First-principles data

Task: estimate the GGA-PBEsol result for cubic Ni7Co [Fm-3m].
Answer: current weighted mean free path at 300 K 68 nm and currents spin polarisation towards the majority 88 %

Q: What does GGA-PBEsol give for cubic Tl3Gd [Pm-3m]?
A: The current weighted mean free path at 300 K is 7.8 nm and the size of the currents spin polarisation is 0.0 %.